Computed values

We ran DFT-r2SCAN on CoAl3 in P63/mmc and found that its cell volume V (8 atoms) is 110.0 Å³ and its volume per atom is 13.75 Å³.
When CuCoVTiCa in P3̄m1 is calculated with DFT-r2SCAN, the cell volume V is 1138 Å³ and the number of atoms in the cell is 60.
When Zn4Sb2S in I4/mmm is calculated with PET-MAD-S 1.6 (machine-learned potential), the cell volume V is 311.6 Å³ and the number of formula units Z is 2.
We ran MACE-MPA-0 (machine-learned potential) on Sn₂GeN in P6₃/mmc and found that its cell volume V is 155.2 Å³ and its number of formula units Z is 2.
We ran DFT-r2SCAN on ZnBeGe₂As₄ in I4̄2m and found that its cell volume V is 336.8 Å³, its number of formula units Z is 2 and its volume per atom is 21.05 Å³.
We ran r2SCAN+rVV10 on KZn₄As₃ (potassium zinc arsenide) in R3̄m and found that its cell volume V (hexagonal axes, Z = 3) is 513.8 Å³.
We ran AM05 on Cu₂InAlO₄ (copper indium aluminum oxide) in P3̄m1 and found that its cell volume V is 94.38 Å³ and its number of atoms in the cell is 8.
When the Ta-Cr compound Ta₇Cr₆ in R3̄m is calculated with DFT-r2SCAN, the cell volume V (hexagonal axes) is 594.4 Å³ and the number of formula units Z is 3.
When InGa₂AsSb₂ in Imm2 is calculated with DFT-HSE06, the cell volume V is 344.9 Å³ and the number of atoms in the cell is 12.
We ran DFT-PBEsol on Ta2NiAl3 in P63/mmc and found that its cell volume V is 173.4 Å³ and its number of formula units Z is 2.
When Hg₂SeTe in R3m is calculated with DFT-PBEsol, the cell volume V (hexagonal axes) is 381.7 Å³ and the number of formula units Z is 3.
We ran BLYP on Co2FeSn in P4/mmm and found that its cell volume V is 57.06 Å³, its number of formula units Z is 1 and its volume per atom is 14.26 Å³.
We ran DFT-PBE on 15R-ZnS and found that its cell volume V (hexagonal axes, Z = 15) is 605.1 Å³ and its volume per atom is 20.17 Å³.
When lonsdaleite Si is calculated with PET-OMat-S (machine-learned potential), the cell volume V (4 atoms) is 81.68 Å³.
When Ta3Si3C5 in Cm is calculated with RPBE, the cell volume V (22 atoms) is 239.2 Å³ and the volume per atom is 10.87 Å³.
We ran DFT-r2SCAN on CsAgF₆ (cesium silver fluoride) in R3̄ and found that its cell volume V (hexagonal axes, Z = 3) is 420.0 Å³ and its volume per atom is 17.50 Å³.
We ran DFT (LDA) on CsRbPtH₂ (cesium rubidium platinum hydride) in R3m and found that its cell volume V (hexagonal axes, Z = 3) is 406.8 Å³ and its volume per atom is 27.12 Å³.
When In₂Rb₂SeS₃ in Pm is calculated with SevenNet-l3i5 (machine-learned potential), the cell volume V is 215.4 Å³, the number of atoms in the cell is 8 and the volume per atom is 26.92 Å³.
When Pt8CuAg in P4/m is calculated with DFT-PBEsol, the cell volume V (10 atoms) is 148.2 Å³.
We ran r2SCAN+D4 on Ga₂AsSb in P3m1 and found that its cell volume V is 101.9 Å³ and its number of formula units Z is 1.
We ran HISS on Ni4Cu5 in I4/mmm (remark: doubtful) and found that its cell volume V (Z = 2) is 218.9 Å³.
We ran OFR2 on IrRu3 in Pmmm and found that its cell volume V (Z = 1) is 54.44 Å³.
We ran DFT (LDA) on CdZnTe₂ (cadmium zinc telluride) in R3m and found that its cell volume V (hexagonal axes) is 360.4 Å³ and its number of formula units Z is 3.
When Fe5O7 in Cm is calculated with r2SCAN+U, the cell volume V (24 atoms) is 234.7 Å³ and the volume per atom is 9.780 Å³.
When BaV₂F₆ (barium vanadium fluoride) in P3̄1m is calculated with r2SCAN+U, the cell volume V is 146.2 Å³ and the number of atoms in the cell is 9.
When the Ta-Zn-Al-In compound Ta₆Zn₂AlIn₃ in I4mm is calculated with r2SCAN+D3(BJ)+SOC, the cell volume V is 417.3 Å³ and the number of formula units Z is 2.
We ran MS0 on Ga₂Rh₂ZrHfMg₂ in P4̄m2 and found that its cell volume V (8 atoms) is 133.8 Å³.
When FrLuS₂ (francium lutetium sulfide) in P6₃/mmc is calculated with DFT-PBEsol, the cell volume V is 219.2 Å³, the number of formula units Z is 2 and the volume per atom is 27.40 Å³.
When NbSe₂I₂ in C2/m is calculated with HSE06+D3, the cell volume V is 609.6 Å³ and the number of formula units Z is 4.
We ran DFT-r2SCAN on the Mg-Ir-Pt compound Mg₄IrPt₃ in P4/mmm and found that its cell volume V is 121.7 Å³ and its number of formula units Z is 1.
When KCuZnTe₂ (potassium copper zinc telluride) in I4̄m2 is calculated with DFT-PBE, the cell volume V (Z = 2) is 280.3 Å³ and the volume per atom is 28.03 Å³.
We ran DFT-r2SCAN on Al₄Mg₄CaSrN₈ in P1 and found that its cell volume V (18 atoms) is 218.2 Å³.